{"compound": "BaKNiF6", "space_group": "P312", "method": "PBEsol", "density of states within about 0.2 eV of the Fermi level [states/eV per atom]": 0.561, "spin polarisation near the Fermi level [%]": 100, "largest spin moment on one atom [μB]": 0.783}
{"compound": "Sr2ZnBiSb", "space_group": "No. 11", "method": "r²SCAN+rVV10", "states at Fermi level with spin-orbit coupling [per eV per atom]": 0.07}
{"compound": "Mn2NbV3O12", "space_group": "Pm", "method": "r²SCAN+U shifted to the HSE06 gap", "refractive index at 589 nm (at 4° from a)": 2.45, "refractive index at 589 nm (along b)": 2.46, "refractive index at 589 nm (nearly perpendicular to the ab plane)": 2.79}
{"compound": "Li2PbTe3", "space_group": "No. 44", "method": "HSE06", "electron effective mass [m_e]": 0.24}
{"compound": "Y3Mg3IrCuAu", "space_group": "No. 174", "method": "r2SCAN", "states at the Fermi level per eV per atom of its element (Y 4d)": 1.42, "states at the Fermi level per eV per atom of its element (Ir 5d)": 0.37, "states at the Fermi level per eV per atom of its element (Cu 3d)": 0.096, "states at the Fermi level per eV per atom of its element (Au 5d)": 0.077}
{"compound": "TlS", "space_group": "No. 166", "method": "r²SCAN+rVV10", "interband ε2 (3 eV)": 10, "interband ε2 (5 eV)": 6.8}
{"compound": "BaNiGa", "space_group": "No. 12", "method": "r²SCAN+rVV10", "colour CIELAB (L*)": 75, "colour CIELAB (a*)": 2, "colour CIELAB (b*)": 5, "colour CIELAB (C*)": 6}
{"compound": "Cs3(B12H12)Cl", "space_group": "No. 166", "method": "r2SCAN", "mean on site force constant (Cs) [N/m]": 24, "mean on site force constant (B) [N/m]": 444, "mean on site force constant (H) [N/m]": 151, "mean on site force constant (Cl) [N/m]": 19}